crystal & space group & functional & result \\
\hline
rhombohedral V$_{11}$W$_{2}$ & R$\bar{3}$m & r2SCAN & V$_{zz}$ at the W nucleus 1.33 ×10²¹ V/m²; EFG asymmetry parameter η at the W site 0.00 \\
SrSn2Bi & P4/mmm & r2SCAN+rVV10 & V$_{zz}$ at the Bi nucleus 61.6 ×10²¹ V/m²; EFG asymmetry parameter η at the Bi site 0.00; magnitude of the Bi quadrupole coupling constant 629 MHz; max. NQR freq. (Bi) 105 MHz \\
orthorhombic Ba$_{2}$CaCl$_{6}$ & Immm & r2SCAN+rVV10 & V$_{zz}$ at the Ba nucleus -1.07 ×10²¹ V/m²; EFG asymmetry parameter η at the Ba site 0.67; magnitude of the Ba quadrupole coupling constant 6.13 MHz; max. NQR freq. (Ba) 3.29 MHz; V$_{zz}$ at the Ca nucleus -0.58 ×10²¹ V/m²; EFG asymmetry parameter η at the Ca site 0.58 \\
trigonal HfCo$_{3}$Al$_{2}$ & P$\bar{3}$m1 & r2SCAN & V$_{zz}$ at the Hf nucleus 2.12 ×10²¹ V/m²; EFG asymmetry parameter η at the Hf site 0.98; magnitude of the Hf quadrupole coupling constant 172 MHz; max. NQR freq. (Hf) 33.1 MHz \\
hexagonal ZrMnAs & P$\bar{6}$2m & r2SCAN & V$_{zz}$ at the Zr nucleus 3.31 ×10²¹ V/m²; EFG asymmetry parameter η at the Zr site 0.80; magnitude of the Zr quadrupole coupling constant 14.1 MHz; max. NQR freq. (Zr) 3.85 MHz; V$_{zz}$ at the Mn nucleus -1.54 ×10²¹ V/m²; EFG asymmetry parameter η at the Mn site 0.65 \\
orthorhombic MnHfSb$_{2}$O$_{8}$ & Cmmm & r2SCAN+U & V$_{zz}$ at the Mn nucleus -0.66 ×10²¹ V/m²; EFG asymmetry parameter η at the Mn site 0.13; magnitude of the Mn quadrupole coupling constant 5.27 MHz; max. NQR freq. (Mn) 1.58 MHz; V$_{zz}$ at the Hf nucleus 22.5 ×10²¹ V/m²; EFG asymmetry parameter η at the Hf site 0.11 \\
tetragonal CaCu$_{6}$Sb$_{2}$ & P4/mmm & r2SCAN & V$_{zz}$ at the Ca nucleus 0.59 ×10²¹ V/m²; EFG asymmetry parameter η at the Ca site 0.00; magnitude of the Ca quadrupole coupling constant 0.584 MHz; max. NQR freq. (Ca) 0.125 MHz; V$_{zz}$ at the Sb nucleus 18.8 ×10²¹ V/m²; EFG asymmetry parameter η at the Sb site 0.00 \\
tetragonal Ba$_{2}$Pt$_{3}$InSn$_{4}$ & P$\bar{4}$m2 & r2SCAN & V$_{zz}$ at the Ba nucleus -3.99 ×10²¹ V/m²; EFG asymmetry parameter η at the Ba site 0.89; magnitude of the Ba quadrupole coupling constant 22.8 MHz; max. NQR freq. (Ba) 12.8 MHz; V$_{zz}$ at the In nucleus -10.6 ×10²¹ V/m²; EFG asymmetry parameter η at the In site 0.00 \\